First-principles data

Compound & Space group & Case & Theory & Result & expt. \\
\hline
Pd2Si/AlGaN2(000-1) metal-semiconductor junction & - & - & r2SCAN & interfacial energy per unit area (γ_int) 2.21 J/m² & - \\
Ag3Ca2Zn2 & C2/m, monoclinic & - & r2SCAN & elastic stiffness constant C44 37.6 GPa; elastic stiffness constant C55 15.1 GPa; elastic stiffness constant C66 28.6 GPa; elastic stiffness constant C15 1.3 GPa; elastic stiffness constant C25 3.8 GPa; elastic stiffness constant C35 5.0 GPa & - \\
BBaF2InO3 & P63/m, hexagonal & - & r2SCAN & absolute value of eQV_zz/h at the indium nucleus 95.5 MHz; highest NQR transition frequency for In 15.9 MHz; electric field gradient Vzz at B 2.70 ×10²¹ V/m²; B quadrupolar asymmetry parameter ηQ 0.00; absolute value of eQV_zz/h at the boron nucleus 2.65 MHz; highest NQR transition frequency for B 1.32 MHz & - \\
Cl6Cu2KTl & R-3, rhombohedral & - & HSE06 & calculated E_gap 1.25 eV & - \\
1T-ZrS2 & P-3m1 & - & GW (G₀W₀@r²SCAN) & calculated minimum vertical gap between the valence and conduction bands 2.61 eV; Z factor at the valence band edge 0.75; Z factor at the conduction band edge 0.76; calculated E_gap with SO coupling 1.93 eV; calculated lowest direct energy gap with spin–orbit effects 2.60 eV & band gap = 1.68 eV (C6, indirect) \\
AsB2GeTa4 & P-6m2, hexagonal & - & r2SCAN & colour parameter L* 75; a* 3; CIELAB b* 5; chroma C* 6 & - \\
Fe2Ni5Pd5 & Pmmm, orthorhombic & (1,1) superlattice & EAM (force field) & B0 156 GPa & - \\
CuGeHfSi & P4/nmm, tetragonal & - & r2SCAN & calculated E_gap 0.00 eV & - \\
SrAg2SnSe2S2 & C2 & - & r²SCAN+rVV10 shifted to the HSE06 gap & calculated absorption onset energy minus bandgap 1.25 eV; direct-transition absorption onset at α = 10 × 10⁴ cm⁻¹ 2.74 eV; direct contribution to the absorption coefficient at 589 nm 1.1 per μm; theoretical maximum power conversion efficiency of a 0.5 μm thick solar cell from direct absorption 7.9 % & - \\
C8Si5Zr3 & P3m1, trigonal & - & r2SCAN & hole effective mass mh* harmonically averaged over directions 0.388 m_0 & - \\
CuNi5Zn6 & Cmmm, orthorhombic & - & r2SCAN & electronic DOS at the Fermi energy 0.47 per eV per atom & - \\
V2O3F & Imma & - & r²SCAN+U & phonon contribution to the Helmholtz free energy (T = 50 K) 70 meV atom⁻¹; phonon contribution to the Helmholtz free energy (T = 100 K) 70 meV atom⁻¹; phonon contribution to the Helmholtz free energy (T = 200 K) 63 meV atom⁻¹; phonon contribution to the Helmholtz free energy (T = 298 K) 50 meV atom⁻¹; phonon contribution to the Helmholtz free energy (T = 600 K) -25 meV atom⁻¹; phonon contribution to the Helmholtz free energy (T = 1000 K) -181 meV atom⁻¹ & - \\